Compound, Space group, Method, Result
Ga3Ge, P63/mmc, r2SCAN, cell volume (Z = 2) 144.7 Å³
Nb2C, P-3m1, r2SCAN, unit-cell volume (Z = 1) 42.36 Å³; volume per atom 14.12 Å³
SnSi3Ge4, P-43m, PBEsol, volume of the conventional unit cell 183.2 Å³; number of formula units Z 1; volume per atom 22.90 Å³
Ti6W3Ni2Pd, Immm, r²SCAN+rVV10, unit cell volume (24 atoms) 353.1 Å³
In3P2As, Immm, SevenNet-l3i5 (machine-learned potential), unit cell volume 266.2 Å³; number of formula units Z 2; volume per atom 22.18 Å³
B7N5As2, I-4m2, r2SCAN, cell volume V (Z = 2) 219.3 Å³
AlAg2, P-62m, PBEsol, volume of the conventional unit cell 144.7 Å³; number of formula units Z 3
CdOHCl, P63mc, r²SCAN+D4, cell volume V 118.7 Å³; number of atoms in the cell 8; volume per atom 14.84 Å³
FeNi, P-6m2, MACE-MPA-0 (machine-learned potential), unit-cell volume 22.81 Å³; number of formula units Z 1
CdZnSiF8, Cm, HSE06, unit cell volume (22 atoms) 256.3 Å³
TiInMnSe3, P21/m, r2SCAN, cell volume V 280.8 Å³; number of formula units Z 2
Hg3SSe2, Cc, PBEsol, volume of the unit cell 662.9 Å³; number of atoms in the cell 24
InBa2Na2, I4/mmm, r2SCAN, unit-cell volume 431.7 Å³; number of atoms in the cell 10
GaAl3Sc4O12, P-1, B3LYP, cell volume 193.2 Å³; number of formula units Z 1
C4H6Se, C2/c, LDA, volume of the conventional unit cell 1272 Å³; number of formula units Z 12
SnCdLi2S4, C2/m, r²SCAN+rVV10, volume of the unit cell (32 atoms) 737.0 Å³; volume per atom 23.03 Å³